Simulation summary

At the PBEsol level, AlAu₃ [Imm2, orthorhombic] (remark: doubtful) shows a unit cell volume (8 atoms) of 132.2 Å³.